Calculated properties

Calculations on Sc3CoPd2Ag3Zn3 (Imm2) with PBEsol yield a volume of 16 Å3/atom.

With r²SCAN, we obtain for LaBiS3 (P2_1/c) a volume of 28 Å3/atom.

Calculations on Sr5Ge7 (P-62m) with r²SCAN yield a volume of 27 Å3/atom.

With HSE06, we obtain for Ca4Sn3As5 (Cm) a volume of 25 Å3/atom.